DFT (r2SCAN) gives Mg2TeO5 (Cmcm) a density ρ of 4.368 g/cm³, a mean NN distance of 1.927 Å, an a of 3.876 Å, a cell length b of 10.16 Å, a unit-cell edge length c of 9.892 Å and a Te-site bond length averaged over the 6 nearest neighbours of 1.929 Å.
DFT (r2SCAN) gives MgIrBr6 (C2) a density ρ of 5.04 g/cm³, a ΔE vs. competing phases of 22 meV/atom and a cohesive energy of 2.93 eV atom⁻¹.